## Bi2ZnCa (P4/nmm)
r²SCAN+rVV10, harmonic results
first phonon band gap edge ratio from r2SCAN (upper/lower, 1 when there is no gap): 1
zero-point energy E_ZP from r2SCAN phonons: 17.5 meV atom⁻¹
S_vib(298 K, r2SCAN): 192.0 J/(mol K)

## ZrZnK2Se3S (Pm)
r²SCAN+rVV10, harmonic results
first phonon band gap edge ratio from r2SCAN (upper/lower, 1 when there is no gap): 1
zero-point energy E_ZP from r2SCAN phonons: 27.0 meV atom⁻¹
S_vib(298 K, r2SCAN): 296.8 J/(mol K)

## Al3CaLiN4 (I4_1/a), element: Ca
r²SCAN, harmonic results
first phonon band gap edge ratio from r2SCAN (upper/lower, 1 when there is no gap): 1
zero-point energy E_ZP from r2SCAN phonons: 85.7 meV atom⁻¹
S_vib(298 K, r2SCAN): 121.5 J/(mol K)
centroid of the Ca-projected phonon DOS calculated with r2SCAN: 181 cm⁻¹
r²SCAN average force constant of calcium: 98 N/m
one-dimensional root-mean-square displacement of calcium at 0 K from r2SCAN: 0.0548 Å

## Bi2Ba5O2 (P4/mmm)
r²SCAN+rVV10, harmonic results
first phonon band gap edge ratio from r2SCAN (upper/lower, 1 when there is no gap): 1.07
zero-point energy E_ZP from r2SCAN phonons: 20.7 meV atom⁻¹
S_vib(298 K, r2SCAN): 419.4 J/(mol K)

## B11 AgTi
r²SCAN, harmonic results
first phonon band gap edge ratio from r2SCAN (upper/lower, 1 when there is no gap): 1
zero-point energy E_ZP from r2SCAN phonons: 30.9 meV atom⁻¹
S_vib(298 K, r2SCAN): 68.0 J/(mol K)

## HfTe4 (P4/mcc)
r²SCAN, harmonic results
first phonon band gap edge ratio from r2SCAN (upper/lower, 1 when there is no gap): 1
zero-point energy E_ZP from r2SCAN phonons: 19.5 meV atom⁻¹
S_vib(298 K, r2SCAN): 222.0 J/(mol K)

## Sr3BiN (Pm-3m)
r²SCAN, harmonic results
first phonon band gap edge ratio from r2SCAN (upper/lower, 1 when there is no gap): 1.1
zero-point energy E_ZP from r2SCAN phonons: 26.4 meV atom⁻¹
S_vib(298 K, r2SCAN): 202.5 J/(mol K)
r2SCAN octahedral tilt mode frequency (negative if imaginary): 39 cm⁻¹

## lanthanum stannate (La2Sn2O7) (Fd-3m)
r²SCAN, harmonic results
first phonon band gap edge ratio from r2SCAN (upper/lower, 1 when there is no gap): 1.14
zero-point energy E_ZP from r2SCAN phonons: 60.2 meV atom⁻¹
S_vib(298 K, r2SCAN): 232 J/(mol K)